Simulation summary

Q: What does PET-OMat-S (machine-learned potential) give for Mo2W2PdPt7 in Pmm2 (+0.75% biaxial strain in the (001) plane)?
A: The total energy per atom referenced to zero strain is 2.740 meV per atom and the mean in-plane normal stress in the tension-positive convention is 3.754 GPa.